crystal; space group; system; method; result
triclinic NiVO3; No. 2; absolute temperature 600 K; r2SCAN+U; "lattice thermal conductivity (a) 6.2 W/(m K); lattice thermal conductivity (b) 5.6 W/(m K); lattice thermal conductivity (c) 5.6 W/(m K)"
triclinic NiU3O10; No. 2; absolute temperature 600 K; r2SCAN+U; "lattice thermal conductivity 2.6 W/(m K); isotopically pure lattice thermal conductivity 2.6 W/(m K); lattice thermal conductivity in 100 nm grains 2.3 W/(m K); lattice thermal diffusivity 0.98 mm²/s; isochoric heat capacity 2.69 MJ/(m³ K); heat capacity weighted anharmonic linewidth percent of frequency 5.0"
orthorhombic SrCa3Si2; No. 26; absolute temperature 300 K; r²SCAN; "lattice thermal conductivity 1.7 W/(m K); isotopically pure lattice thermal conductivity 1.7 W/(m K); lattice thermal conductivity in 100 nm grains 1.3 W/(m K); lattice thermal diffusivity 1.3 mm²/s; isochoric heat capacity 1.35 MJ/(m³ K); heat capacity weighted anharmonic linewidth percent of frequency 2.1"
hexagonal MnV3S8; No. 186; absolute temperature 600 K; r²SCAN; "lattice thermal conductivity (a) 2.0 W/(m K); lattice thermal conductivity (b) 2.0 W/(m K); lattice thermal conductivity (c) 2.0 W/(m K)"